We ran r2SCAN+rVV10 on monoclinic Cs2PbUS4 [P2/m] and found that its unit cell volume is 245.9 Å³, its number of atoms in the cell is 8 and its volume per atom is 30.74 Å³.
When tetragonal ordered ZnS0.4Te0.6 [I-4m2] is calculated with PET-OMAD-S (machine-learned potential), the unit cell volume is 484.5 Å³ and the number of atoms in the cell is 20.
We ran DFT-r2SCAN on Ir3Ge5 [P21/c] and found that its unit cell volume (Z = 8) is 1055 Å³.
We ran PET-OMat-S (machine-learned potential) on trigonal Hf2Nb3N4 [P-3m1] and found that its unit cell volume (9 atoms) is 110.8 Å³.
When RhAl4 [R-3m] is calculated with DFT-HSE06, the unit cell volume (hexagonal axes, 15 atoms) is 233.3 Å³.
When La4Zr3TiBi2Sb2 [C2] is calculated with DFT-r2SCAN, the unit cell volume is 688.0 Å³ and the number of atoms in the cell is 24.
We ran r2SCAN+rVV10 on triclinic Hf2Si3Bi2 [P-1] and found that its unit cell volume (Z = 8) is 1226 Å³.
When YVO4 [I41/amd] is calculated with LDA+U, the unit cell volume is 304.5 Å³ and the number of formula units Z is 4.
We ran DFT-r2SCAN on Al3BN3P [P3m1] and found that its unit cell volume (8 atoms) is 87.41 Å³.
We ran GFN1-xTB (tight binding) on orthorhombic SiSn [Pmma] and found that its unit cell volume is 77.65 Å³ and its number of formula units Z is 2.
When orthorhombic HfNbVMoO8 [Pmmm] is calculated with PET-OMat-S (machine-learned potential), the unit cell volume is 144.6 Å³, the number of formula units Z is 1 and the volume per atom is 12.05 Å³.
We ran vdW-DF-cx on cubic Laves phase HfV2 and found that its unit cell volume (24 atoms) is 377.0 Å³.
We ran DFT-PBEsol on tetragonal MgSc2Hf [P4/mmm] and found that its unit cell volume is 90.46 Å³, its number of atoms in the cell is 4 and its volume per atom is 22.61 Å³.
When trigonal Cd2ZnTe3 [P3m1] is calculated with AM05, the unit cell volume is 195.2 Å³ and the number of atoms in the cell is 6.
We ran DFT-r2SCAN on W4CoSi [P4/nbm] and found that its unit cell volume (Z = 2) is 170.8 Å³.
When hexagonal molybdenum(IV) telluride (MoTe2) [P-6m2] is calculated with rVV10, the unit cell volume is 246.0 Å³ and the number of atoms in the cell is 9.
When hexagonal NbWTe4 [P-6m2] is calculated with rVV10, the unit cell volume (Z = 1) is 164.1 Å³ and the volume per atom is 27.35 Å³.
When trigonal CrMoN2 [P-3m1] is calculated with SevenNet-l3i5 (machine-learned potential), the unit cell volume (Z = 1) is 37.90 Å³.